We ran r2SCAN on V3Mn5 [Cmmm] and found that its G-modulus is 80.9 GPa, its modulus of elasticity is 188 GPa, its Poisson coefficient is 0.16, its density is 6.41 g cm⁻³, its hydrostatic bulk modulus is 93.0 GPa and its AU is 0.14.
When LaCoC [P42/mmc] is calculated with r2SCAN, the G-modulus is 48 GPa and the modulus of elasticity is 127 GPa.
When VMnIr₆ [P4/mmm] is calculated with r2SCAN, the G-modulus is 200 GPa, the modulus of elasticity is 495 GPa, the Poisson coefficient is 0.24, the density is 18.8 g cm⁻³, the hydrostatic bulk modulus is 315 GPa and the AU is 0.40.
We ran r2SCAN on YH3 [P63cm] and found that its G-modulus is 58.0 GPa, its modulus of elasticity is 141 GPa, its Poisson coefficient is 0.21, its density is 3.99 g cm⁻³, its hydrostatic bulk modulus is 80.8 GPa and its AU is 0.49. In experiments on YH3 (hexagonal (hcp metal sublattice), P-3c1), the bulk modulus is 71.9 GPa (pressure derivative 5.0, equation of state fit). In experiments on YH3 (hexagonal, P-3c1), the density is 3.946 g/cm³.
We ran r2SCAN on kesterite Ag₂ZnSiSe₄ and found that its G-modulus is 15.9 GPa, its modulus of elasticity is 43.7 GPa, its Poisson coefficient is 0.37, its density is 5.38 g cm⁻³, its hydrostatic bulk modulus is 57.0 GPa and its AU is 0.51.
When Mn₅Fe₅Si₆ [Amm2] is calculated with r2SCAN, the G-modulus is 80 GPa.
We ran r2SCAN+rVV10 on La₅PTe₄ [I4/mmm] and found that its G-modulus is 30.3 GPa, its modulus of elasticity is 78.3 GPa, its Poisson coefficient is 0.29, its density is 6.32 g cm⁻³, its hydrostatic bulk modulus is 62.3 GPa and its AU is 2.4.
We ran r2SCAN on Th₂Pa₂O₉ [P3̄m1] and found that its G-modulus is 75 GPa and its modulus of elasticity is 202 GPa.
When Sr₃InSn₃ [C2/m] is calculated with r2SCAN, the G-modulus is 18.7 GPa, the modulus of elasticity is 47.9 GPa, the Poisson coefficient is 0.28, the density is 5.27 g cm⁻³, the hydrostatic bulk modulus is 36.6 GPa and the AU is 1.0.
We ran r2SCAN on ScMgRhCu [F4̄3m] and found that its G-modulus is 33.8 GPa, its modulus of elasticity is 92.0 GPa, its Poisson coefficient is 0.36, its density is 6.17 g cm⁻³, its hydrostatic bulk modulus is 110 GPa and its AU is 1.0.
When LiMnF₄·H₂O [Pnma] is calculated with r2SCAN+U, the G-modulus is 30.7 GPa, the modulus of elasticity is 76.0 GPa, the Poisson coefficient is 0.24, the density is 2.93 g cm⁻³, the hydrostatic bulk modulus is 46.7 GPa and the AU is 0.69.
When Ti₃Ta₃Pt₂ [Pmm2] is calculated with r2SCAN, the G-modulus is 110 GPa, the modulus of elasticity is 280 GPa, the Poisson coefficient is 0.27, the density is 13.5 g cm⁻³, the hydrostatic bulk modulus is 207 GPa and the AU is 0.30.
We ran r2SCAN+rVV10 on Ca₂ZrO₄ [Pbam] and found that its G-modulus is 75 GPa and its modulus of elasticity is 191 GPa.
We ran r2SCAN+rVV10 on Sr4SbNTe [Cmcm] and found that its G-modulus is 28.3 GPa, its modulus of elasticity is 69.7 GPa, its Poisson coefficient is 0.23, its density is 4.71 g cm⁻³, its hydrostatic bulk modulus is 43.6 GPa and its AU is 0.33.
When Ni₃Cu₇ [C2/m] is calculated with r2SCAN, the G-modulus is 65.2 GPa, the modulus of elasticity is 175 GPa, the Poisson coefficient is 0.34, the density is 9.31 g cm⁻³, the hydrostatic bulk modulus is 183 GPa and the AU is 1.9.
We ran r2SCAN on Pd12O6BrCl11 [P21] and found that its G-modulus is 13 GPa and its modulus of elasticity is 36 GPa.
When MnNi₄Zn₃ [I4/mmm] is calculated with r2SCAN, the G-modulus is 50 GPa and the modulus of elasticity is 135 GPa.
We ran r2SCAN+rVV10 on Ca₂PdSi [R3m] and found that its G-modulus is 13.8 GPa, its modulus of elasticity is 35.9 GPa, its Poisson coefficient is 0.30, its density is 3.13 g cm⁻³, its hydrostatic bulk modulus is 26.7 GPa and its AU is 3.6.
When Fe₃Ni₂₀B₆ [Fm3̄m] is calculated with r2SCAN, the G-modulus is 97.7 GPa, the modulus of elasticity is 258 GPa, the Poisson coefficient is 0.32, the density is 8.37 g cm⁻³, the hydrostatic bulk modulus is 242 GPa and the AU is 0.03.
We ran r2SCAN on CaMgPd [Pnma] and found that its G-modulus is 23.1 GPa, its modulus of elasticity is 60.7 GPa, its Poisson coefficient is 0.31, its density is 4.23 g cm⁻³, its hydrostatic bulk modulus is 54.7 GPa and its AU is 0.44.
When BaInF₅ [Immm] is calculated with r2SCAN, the G-modulus is 18.0 GPa, the modulus of elasticity is 49.0 GPa, the Poisson coefficient is 0.36, the density is 4.09 g cm⁻³, the hydrostatic bulk modulus is 55.3 GPa and the AU is 14.
We ran r2SCAN on Pr₂(HPO₃)₃·H₂O [P2₁/c] and found that its G-modulus is 27.2 GPa, its modulus of elasticity is 69.8 GPa, its Poisson coefficient is 0.28, its density is 3.71 g cm⁻³, its hydrostatic bulk modulus is 51.2 GPa and its AU is 0.55.
When KLiBaCaH6 [F-43m] is calculated with r2SCAN, the G-modulus is 22 GPa and the modulus of elasticity is 52 GPa.
We ran r2SCAN on LaZr₂Ni₉ [R3̄m] and found that its G-modulus is 64.7 GPa, its modulus of elasticity is 172 GPa, its Poisson coefficient is 0.33, its density is 8.57 g cm⁻³, its hydrostatic bulk modulus is 166 GPa and its AU is 0.22.